Simulation summary

Within DFT-HSE06, CmAt$_3$ (R$\bar{3}$) is found to have a calculated least direct gap of 3.57 eV and a calculated band gap with spin-orbit coupling of 2.23 eV.

AgAsS (Pnma) was studied in DFT-HSE06, where its calculated least direct gap equals 0.72 eV, its calculated band gap with spin-orbit coupling equals 0.59 eV and its calculated least direct gap with spin-orbit coupling equals 0.70 eV.